Computed values

Q: What does r²SCAN give for Sc2Mn3Ni (P63/mmc)?
A: The average QTAIM atomic volume of Sc is 11.8 Å³, the average QTAIM atomic volume of Mn is 17.5 Å³ and the average QTAIM atomic volume of Ni is 18.9 Å³.